r2SCAN+U predicts that perovskite samarium manganite has a T_C (4f magnetic moments excluded) of 132 K, a magnetic ordering temperature in the mean-field approximation with 4f moments omitted of 210 K, a θ_CW without 4f moments of 210 K, a magnon energy bandwidth of 57 meV, a spin-wave stiffness of 49 meV Å² and an exchange stiffness of 1.3 pJ/m.